Simulation summary

r²SCAN+rVV10 predicts that a-Al0.56Hf0.44O0.772N0.632 (remark: a learned potential made the glass) has a harmonic phonon specific heat at 500 K of 0.448 J g⁻¹ K⁻¹ and a harmonic phonon specific heat at 600 K of 0.468 J g⁻¹ K⁻¹.
r²SCAN shifted to the HSE06 gap predicts that K3SrPu2O9 (potassium strontium plutonium oxide) [Cm] has a theoretical optical absorption onset relative to Eg of 0.18 eV, a photon energy at which the direct absorption coefficient reaches 10 μm⁻¹ of 3.03 eV, an optical absorption coefficient for vertical transitions at a wavelength of 589 nm of 0.00 per μm and an ideal PCE at 0.5 μm absorber thickness (direct transitions only) of 8.9 %.
r²SCAN predicts that Ti2CoPt2CuZn2 [P-4m2] has a titanium 3d occupation number per atom of 3.0, a barycentre of the filled part of the Ti 3d band referenced to the Fermi energy of -2.45 eV, a cobalt 3d occupation number per atom of 7.8, a barycentre of the filled part of the Co 3d band referenced to the Fermi energy of -2.35 eV, a platinum 5d occupation number per atom of 9.0 and a barycentre of the filled part of the Pt 5d band referenced to the Fermi energy of -4.16 eV.
HSE06, as a correction to r²SCAN+rVV10 predicts that a (10-10) slab of Li2Co3NbO8 (lithium cobalt niobium oxide) [P63mc] has a surface HSE06-calculated ionization energy (IE) of 6.46 eV and a surface EA (HSE06) of 3.00 eV.
r²SCAN+rVV10 predicts that a La(H2PO2)3·H2O(010) slab [P-1] (half a layer of H termination above O, from the bulk band edges) has a surface EA of 2.09 eV.
r²SCAN + SOC predicts that LiIn(SeO4)2 [C2/m] has a SOC-induced valence-band spin splitting of 0.00 meV, a spin-splitting coefficient αVB of 0.00 eV Å, a conduction-band spin splitting Δc of 0.00 meV and a spin-splitting coefficient αCB of 0.00 eV Å.
PET-OMat-S (machine-learned potential) predicts that Pd4Au2Cu5 intermetallic [C2/m] has a GH of 41.21 GPa, a VRH-averaged elastic modulus E of 113.2 GPa, a Poisson's ratio from the Hill-averaged bulk and shear moduli of 0.373, an aggregate compressional wave velocity VP of 4.115 km/s, a vt (polycrystal) of 1.852 km/s and an elastic Debye temperature θD of 256.2 K.
r²SCAN+rVV10 predicts that the 119Sn Mössbauer spectrum of Sn2SiS4 [P21/c] has an average isomer shift relative to CaSnO3 or SnO2 of 3.61 mm/s.
r²SCAN+rVV10 predicts that P63/mmc Ti3SiC2(0001) on Cmc21 WP2(010) has a work of separation W_sep of 3.58 J/m2, a minimum atom–atom distance between film and substrate of 2.29 Å and a contact potential across the interface of -0.20 eV.
r²SCAN with HSE06 band edges predicts that a Si atom occupying a B lattice site (SiB) in CsNbB2O6 [Pmn21] has a trap level Et − Ev (1+/0) of 4.13 eV and a trap depth Ec − Et (1+/0) of 0.68 eV.
r²SCAN predicts that the 121Sb Mössbauer spectrum of SrRhPdSb2 [P4/nmm] has an average Mössbauer isomer shift (IS) referenced to InSb of 0.54 mm/s.
r²SCAN gives Ba4AgZr3O12 (barium silver zirconium oxide) [Im-3m] a volume-normalized absorption cross section of a small nanosphere in water (400–700 nm) of 10 μm²/μm³ and a volume-normalized absorption cross section of a small nanosphere in water (700–1350 nm) of 17 μm²/μm³.